Computed values

| Compound | Symmetry | Method | Result |
|---|---|---|---|
| intermetallic Zr2FeGa3 | Cm, #8 | r²SCAN | cell volume (Z = 2) 204.8 Å³ |
| In4NPAs2 | R3m | r²SCAN | volume of the unit cell (hexagonal axes) 585.0 Å³; number of formula units Z 3 |
| Be2GeO4 | I-4, #82 | r²SCAN | conventional cell volume 127.1 Å³; number of atoms in the cell 14; volume per atom 9.080 Å³ |
| Na2Ag2Sn | R-3m | r²SCAN | cell volume V (hexagonal axes) 317.6 Å³; number of atoms in the cell 15 |
| Zn2SeTe | P3m1, #156 | PBE+D3(BJ) | cell volume 102.9 Å³; number of formula units Z 1; volume per atom 25.73 Å³ |
| InBi2AsTa4O16 | P1, #1 | MACE-MPA-0 (machine-learned potential) | volume of the conventional unit cell (24 atoms) 322.6 Å³ |
| indium lead telluride In10Pb3Te3 | P4/mmm, #123 | r2SCAN+rVV10 | unit cell volume (16 atoms) 467.7 Å³ |
| Ti5O3N4 | C2/m, #12 | PBEsol | volume of the unit cell 248.4 Å³; number of atoms in the cell 24 |
| intermetallic Nb2MnRu | Fm-3m, #225 | PET-OMat-S (machine-learned potential) | conventional cell volume 245.7 Å³; number of formula units Z 4 |
| francium vanadium sulfide FrV2S4 | Pnnm, #58 | r²SCAN | volume of the conventional unit cell 332.2 Å³; number of atoms in the cell 14; volume per atom 23.73 Å³ |
| In2Al5As4Sb3 | R3m, #160 | r²SCAN | cell volume (hexagonal axes) 1140 Å³; number of atoms in the cell 42 |
| CrO (chromous oxide) | P42/mmc, #131 | HSE06 | cell volume V (Z = 2) 46.80 Å³ |